Computed values

formula	symmetry	theory	maximum thickness-shear-mode (TSM) coupling coefficient k² [%]	maximum effective transverse piezoelectric coefficient e31,f [C m⁻²]	largest energy harvesting figure of merit e31,f²/ε [GPa]
SrSi6N8	Imm2	DFT-r2SCAN	2.3	0.91	7.3
BaSrAuBi	F-43m	r2SCAN+rVV10 and r2SCAN	0.6	0.21	0.17
CdBeO2	Pna21	DFT-r2SCAN	10.1	1.32	17.1
La2AgGaS5	Cmc21	DFT-r2SCAN	2.0	0.46	1.3
lanthanum tantalate	Cmc21	DFT-r2SCAN	7.3	2.13	17.5
AgZn2AlSe4	I-42m	DFT-r2SCAN	0.4	0.10	0.1
CuAu-ordered Ga2AsP	-	DFT-r2SCAN	0.5	0.20	0.4
MnAl2Te4	I-42m	r2SCAN+rVV10 and PBEsol+U	0.2	0.05	0
HfGeS4	Cmc21	r2SCAN+rVV10 and r2SCAN	0.5	0.13	0.17
BaFe2(PO4)2	P1	r2SCAN+U and HSE06	2.9	0.43	2.0
CdAlBiTe	R3m	r2SCAN+rVV10 and r2SCAN	0.2	0.07	0
B2CS	I-42d	DFT-r2SCAN	3.6	0.88	9.4
MgCrTi(PO4)3	R3c	r2SCAN+U and HSE06	0.4	0.12	0.18
In2AlSb3	I-4m2	r2SCAN+rVV10 and r2SCAN	0.2	0.10	0.1
Mg2InWO6	P1	r2SCAN+U and HSE06	4.6	1.22	9.5
CaFeOS	P63mc	r2SCAN and HSE06	10.7	0.82	6.6
Sr8V6O19	C2	r2SCAN+U and HSE06	0.2	0.10	0.04
BaSrMgAs2	Cmc21	r2SCAN+rVV10 and r2SCAN	6.6	0.55	2.3
BaZn2(BO3)2	P212121	DFT-r2SCAN	1.0	0.37	1.2
AgMgInSe3	Cm	r2SCAN+rVV10 and r2SCAN	3.9	0.28	1.0
Ca3Ti2O7	Imm2	DFT-r2SCAN	25.2	4.43	24.3
Zn3Ga2Se6	R3	DFT-r2SCAN	0.2	0.07	0.06
Ba3Sb2P	P-62m	r2SCAN+rVV10 and r2SCAN	0.1	0.04	0.02
La6MgGe2Se14	P3	r2SCAN+rVV10 and r2SCAN	5.5	0.76	3.4
AgBiFe2O6(O2)	P1	PBEsol+U	10.0	2.04	9.4
RbBi(SCN)4	P21212	DFT-r2SCAN	1.1	0.10	0.09
BaCaAs2	P-6m2	r2SCAN+rVV10 and r2SCAN	0.2	0.09	0.09
zirconium disulfide	P63mc	r2SCAN+rVV10 and r2SCAN	0.2	0.09	0
LaAlMoO6	P312	DFT-r2SCAN	1.8	1.16	5.1